According to HSE, a V_B center in B1 Rb1 S3 in P2₁/c (remark: further charges may be stable) has a (+/0) CTL above the VBM of 0.89 eV, a (+/0) CTL below the CBM of 2.58 eV, a (0/-) CTL above the VBM of 0.97 eV, a (0/-) CTL below the CBM of 2.50 eV, a (-/3-) CTL above the VBM of 2.59 eV and a (-/3-) CTL below the CBM of 0.88 eV.

At the HSE level, Cd4 Se3 Te1 in P4̄3m shows a calculated E_gap of 1.4 eV.